Simulation summary

r2SCAN with HSE06 band edges predicts that a missing O atom in MgGeTeO6 in P-31c (remark: further charges may be stable) has an unpaired electron number in the q = +2 state of 0.00, an unpaired electron number in the q = +1 state of 1 and an unpaired electron number in the q = 0 state of 0.00.
r2SCAN with HSE06 band edges gives Cu-site Cr in Cu2HgSiTeS3 in Cm an unpaired electron number in the q = +1 state of 4, an unpaired electron number in the q = 0 state of 5 and an unpaired electron number in the q = -1 state of 4.
r2SCAN+rVV10 with HSE06 band edges gives antisite Ag on the Sn sublattice in Ag2SnSeS2 in Cmc21 an unpaired electron number in the q = +1 state of 0.00, an unpaired electron number in the q = -1 state of 0.00 and an unpaired electron number in the q = -2 state of 1.
r2SCAN+rVV10 with HSE06 band edges predicts that vanadium-site Mo in Cu6NbVTe8 in P-42m (remark: further charges may be stable) has an unpaired electron number in the q = +1 state of 0.00 and an unpaired electron number in the q = 0 state of 1.
r2SCAN with HSE06 band edges predicts that Mg on Sc's site in YScO3 in Ibca (site 8b at 0.25 0.25 0.25) has an unpaired electron number in the q = +1 state of 0.00, an unpaired electron number in the q = 0 state of 1 and an unpaired electron number in the q = -1 state of 0.00.
r2SCAN with HSE06 band edges gives F on Se's site in Ba2B4Se13 in P21/c (site 4e at 0.46 0.23 0.94) an unpaired electron number in the q = +1 state of 0.00, an unpaired electron number in the q = 0 state of 1 and an unpaired electron number in the q = -1 state of 0.00.
r2SCAN+rVV10 with HSE06 band edges gives W-site Pt in 2H-tungsten(IV) selenide an unpaired electron number in the q = +1 state of 1, an unpaired electron number in the q = -1 state of 1 and an unpaired electron number in the q = -2 state of 0.00.
r2SCAN with HSE06 band edges predicts that P-site C in KSi2P3 in C2/c (Wyck. 8f, x/a = 0.15, y/b = 0.32, z/c = 0.82) (remark: further charges may be stable) has an unpaired electron number in the q = 0 state of 1 and an unpaired electron number in the q = -1 state of 0.00.